DFT results

With PBEsol, we obtain for Mn2Au in I4/mmm (remark: not the ground state) a total magnetic moment per formula unit of 6.90 μB.

With r²SCAN, we obtain for CoAg in P-6m2 (remark: another spin order may be lower) a net magnetic moment of 1.79 μB/formula unit.

Calculations on Hf5Co4Pt in P4/mmm with r²SCAN yield a magnetic moment per formula unit of 0.00 μB.

With PBEsol+U, we obtain for VSnO4 in Cmmm a total magnetic moment per formula unit of 1.00 μB.

Calculations on P2ICl7 in Cm with r²SCAN+D4 yield a magnetic moment per formula unit of 0.00 μB.

Calculations on Sr(ClO3)2 in P21 with r²SCAN yield a net magnetic moment of 0.00 μB/formula unit.

Calculations on BaLaCuF7 in P1 with r²SCAN (remark: the magnetic order is undecided) yield a net moment of 0.00 μB/formula unit.

Calculations on ErTlSe2 in R-3m with PBEsol (remark: other calculations of this phase find no net moment) yield a magnetic moment of 2.81 μB per formula unit.

With PBE, we obtain for TaOsGe in F-43m a magnetic moment of 0.00 μB/formula unit.

Calculations on MoRu40Si39 in I4/m with r²SCAN (remark: the magnetic order is undecided) yield a total spin moment of 2.04 μB/formula unit.

With PBEsol, we obtain for HfTi3Nb4 in P-4m2 a total spin moment of 0.00 μB/formula unit.

Calculations on Rh2PtSn4 in C2/m with r²SCAN yield a magnetic moment of 0.00 μB per formula unit.

Calculations on FeNi12Sn3 in P4/mmm with r²SCAN (remark: the magnetic order is undecided) yield a total magnetic moment per formula unit of 6.14 μB.

Calculations on Co2AgCu in I4/mmm with LDA (remark: another spin order may be lower) yield a total magnetic moment per formula unit of 3.38 μB.

With r²SCAN+rVV10, we obtain for PbHg2S2Br2 in I212121 a total spin moment of 0.00 μB/formula unit.

Calculations on Cr2AgTe4 in Fd-3m with PBEsol yield a magnetic moment of 5.44 μB per formula unit.